{"formula": "Mn2RuSn", "sg": "F-43m", "case": "spins parallel", "xc": "DFT (PBEsol)", "net magnetic moment [μB/atom]": 1.64}
{"formula": "MgAg₂MnO₄", "sg": "P2/m", "case": "(001)-plane biaxial strain: -2.25%", "xc": "DFT (PBEsol)", "net magnetic moment [μB/atom]": 0.38}
{"formula": "MnPtCoAl", "sg": "F-43m", "xc": "DFT (PBEsol)", "net magnetic moment [μB/atom]": 1.25}
{"formula": "VNi", "sg": "P4/mmm", "xc": "DFT (r2SCAN)", "net magnetic moment [μB/atom]": 0.00}
{"formula": "BaRuO₄", "sg": "P2₁/c", "xc": "DFT (r2SCAN)", "net magnetic moment [μB/atom]": 0.00}
{"formula": "CoRhZrTe₆", "sg": "C2/m", "xc": "r2SCAN+rVV10", "net magnetic moment [μB/atom]": 0.00}
{"formula": "Cr₂₃C₆", "sg": "Fm-3m", "xc": "OFR2", "net magnetic moment [μB/atom]": 0.00}
{"formula": "Ti₅AuGa₄", "sg": "P4/mmm", "xc": "DFT (r2SCAN)", "net magnetic moment [μB/atom]": 0.00}
{"formula": "LiBeSc₅V₂N₈", "sg": "P2/m", "xc": "DFT (r2SCAN)", "net magnetic moment [μB/atom]": 0.00}
{"formula": "BaNpO₄", "sg": "Pbcm", "xc": "r2SCAN+rVV10", "net magnetic moment [μB/atom]": 0.00}
{"formula": "Y₃NiO₆", "sg": "P2₁/c", "xc": "r2SCAN+U", "remark": "the magnetic order is undecided", "net magnetic moment [μB/atom]": 0.10}
{"formula": "Na2SrV4O12", "sg": "P4/nbm", "xc": "DFT (r2SCAN)", "net magnetic moment [μB/atom]": 0.00}
{"formula": "CoRu2Ga3", "sg": "P4/mmm", "xc": "DFT (r2SCAN)", "net magnetic moment [μB/atom]": 0.00}
{"formula": "HfFe5", "sg": "F-43m", "case": "-2% biaxial strain in the (001) plane", "xc": "hybrid DFT (HSE06)", "net magnetic moment [μB/atom]": 2.03}
{"formula": "Mg2FeV4O2(PO4)4(OH)2", "sg": "P-1", "xc": "r2SCAN+U", "remark": "the magnetic order is undecided", "net magnetic moment [μB/atom]": 0.36}
{"formula": "Co₃PdPt₂", "sg": "Amm2", "case": "antiferromagnetic order between adjacent (010) planes", "xc": "DFT (r2SCAN)", "net magnetic moment [μB/atom]": 0.00}
{"formula": "SrAg7F12", "sg": "Cm", "xc": "DFT (r2SCAN)", "net magnetic moment [μB/atom]": 0.00}
{"formula": "LaPdMnGe₂", "sg": "F222", "xc": "DFT (LDA)", "net magnetic moment [μB/atom]": 0.68}
{"formula": "Ti₆IrSn₂", "sg": "P-62m", "xc": "DFT (r2SCAN)", "net magnetic moment [μB/atom]": 0.00}
{"formula": "Nb₃TcSi₈", "sg": "C222", "xc": "DFT (r2SCAN)", "net magnetic moment [μB/atom]": 0.00}
{"formula": "CeYAs₂", "sg": "R-3m", "xc": "r2SCAN+rVV10", "net magnetic moment [μB/atom]": 0.22}
{"formula": "Mg3Pt4Ga", "sg": "I4/mmm", "xc": "DFT (r2SCAN)", "net magnetic moment [μB/atom]": 0.00}
{"formula": "Sc₅MgSn₃", "sg": "P6₃/mcm", "xc": "DFT (r2SCAN)", "net magnetic moment [μB/atom]": 0.30}
{"formula": "Sc₂Cr₃Ge₄", "sg": "Pnma", "xc": "DFT (r2SCAN)", "net magnetic moment [μB/atom]": 0.00}
{"formula": "Cr₂Rh₃Cu", "sg": "P4/mmm", "xc": "DFT (r2SCAN)", "net magnetic moment [μB/atom]": 0.00}
{"formula": "MnNiTe", "sg": "R3m", "xc": "PBEsol+SOC", "net magnetic moment [μB/atom]": 0.00}
{"formula": "MnSeO3", "sg": "P21/c", "xc": "r2SCAN+U", "net magnetic moment [μB/atom]": 0.00}
{"formula": "Mg2CoIn", "sg": "Cmcm", "xc": "DFT (r2SCAN)", "net magnetic moment [μB/atom]": 0.35}
{"formula": "Nb₁₀O₂₃", "sg": "P-1", "xc": "DFT (r2SCAN)", "remark": "the magnetic order is undecided", "net magnetic moment [μB/atom]": 0.02}
{"formula": "BeSnN₂", "sg": "Pmc2₁", "xc": "r2SCAN+rVV10", "net magnetic moment [μB/atom]": 0.00}
{"formula": "Sc4PN2", "sg": "Cmcm", "xc": "DFT (r2SCAN)", "net magnetic moment [μB/atom]": 0.11}
{"formula": "NaCaAsO4", "sg": "Cmcm", "xc": "DFT (r2SCAN)", "net magnetic moment [μB/atom]": 0.00}